Computed values

| Crystal | Space group | Method | Result |
|---|---|---|---|
| Ti<sub>3</sub>Ir<sub>2</sub>Ga<sub>3</sub> | P-62m, No. 189 | MACE-MPA-0 (machine-learned potential) | unit cell volume 125.7 Å³; number of atoms in the cell 8 |
| RhIrGa<sub>4</sub> | I4<sub>1</sub>/amd, No. 141 | DFT (r2SCAN) | volume of the unit cell 402.5 Å³; number of atoms in the cell 24 |
| SrCuGe<sub>3</sub> | I4mm, No. 107 | hybrid DFT (HSE06) | cell volume V 201.7 Å³; number of formula units Z 2 |
| Ga<sub>2</sub>TeS | R-3m, No. 166 | PET-OMat-S (machine-learned potential) | cell volume (hexagonal axes, 12 atoms) 267.0 Å³ |